Computed values

Pb₄Ir₄O₁₃ (F4̄3m, No. 216); r²SCAN; total spin moment per formula unit 0.00 μB
Np4SO3 (Pm-3m); PBEsol (remark: another spin order may be lower); total spin moment per formula unit 13.38 μB
Y₂MgGe₂ (Immm, No. 71); r²SCAN (remark: the magnetic order is undecided); total spin moment per formula unit 0.86 μB
SrLaCuFeO₅ (Pmmm, No. 47); r2SCAN+U; total spin moment per formula unit 0.00 μB
α-Na₂PtO₃; r²SCAN; total spin moment per formula unit 0.00 μB
LuAgMnO₄ (Pbcm, No. 57); PBE+U (remark: another spin order may be lower); total spin moment per formula unit 3.00 μB
TiMnAs (Pnma, No. 62); r²SCAN; total spin moment per formula unit 2.06 μB
double perovskite Ba₂DySbO₆; r²SCAN (remark: 4f moments left out); total spin moment per formula unit 0.00 μB
MoTeS4 (P2/m); HSE06 (remark: another spin order may be lower); total spin moment per formula unit 2.00 μB
thallium(III) oxychloride (TlOCl) (Pmmn, No. 59); HSE06+D3; total spin moment per formula unit 0.00 μB
V₂MnGeP (P6₃/mmc, No. 194); PBE; total spin moment per formula unit 0.00 μB
MoIr₅Pt₃ (R3̄m, No. 166); PBEsol; total spin moment per formula unit 0.00 μB
Hf(SO₄)(TeO₃) (P3, No. 143); r2SCAN+rVV10; total spin moment per formula unit 0.00 μB
Ba₂EuSb₂ (P3̄m1, No. 164); PBEsol (remark: another spin order may be lower); total spin moment per formula unit 6.98 μB
Ti₆Ni₇ (R3̄m, No. 166); r²SCAN; total spin moment per formula unit 0.00 μB
ZnGe(BO3)2 (R-3); r²SCAN; total spin moment per formula unit 0.00 μB
Mg2ZrAlB8 (Pm); r²SCAN; total spin moment per formula unit 0.00 μB
Hf₂Mn₃Fe (R3̄m, No. 166); HSE06 (remark: other calculations of this phase find no net moment); total spin moment per formula unit 10.92 μB
Sr2Nb2O7 (Cmc21); r²SCAN; total spin moment per formula unit 0.00 μB
CoIr₄Zn (P4/mmm, No. 123); PBEsol+SOC (remark: another spin order may be lower); total spin moment per formula unit 1.26 μB
Ca₇Au₃ (Pbca, No. 61); r²SCAN; total spin moment per formula unit 0.00 μB
RbK2MnS4 (I-42m); r2SCAN+rVV10; total spin moment per formula unit 0.00 μB
TaIrCo₄ (F4̄3m, No. 216); WC; total spin moment per formula unit 5.36 μB
Ti₃Fe₃Sn₂ (P6̄m2, No. 187); PBEsol (remark: another spin order may be lower); total spin moment per formula unit 4.63 μB
Cu₂ZnSnTe₂Se₂ (C2, No. 5); HSE06; total spin moment per formula unit 0.00 μB
Sc₁₇InTe₉S₁₈ (Imm2, No. 44); HSEsol; total spin moment per formula unit 0.00 μB
manganese(II) niobate (MnNb₂O₆) (P4₂/mnm, No. 136); r2SCAN+U; total spin moment per formula unit 0.00 μB
HfTiSb (I4/mmm, No. 139); r²SCAN; total spin moment per formula unit 0.00 μB
VMnIrAu (Pmmm, No. 47); r2SCAN+rVV10 (remark: doubtful; another spin order may be lower); total spin moment per formula unit 1.82 μB
ScTiSb (Pnma, No. 62); r2SCAN+rVV10; total spin moment per formula unit 0.00 μB
Cs₂LiCuCl₄ (C2, No. 5); r²SCAN; total spin moment per formula unit 0.00 μB
Nb₆GaC₄ (Cmcm, No. 63); r²SCAN; total spin moment per formula unit 0.00 μB